compound	symmetry	functional	resistivity times mean free path along worst axis [×10⁻¹⁶ Ω m²]
Ag5 Al2	#15	r²SCAN	12.4
ordered TiIn₀.₇₅Ga₀.₂₅	#123	r²SCAN	85.2
YAgAu3	P21/m	r²SCAN	20.5
Au2 Bi2 Sb1	#166	r2SCAN+rVV10	9.06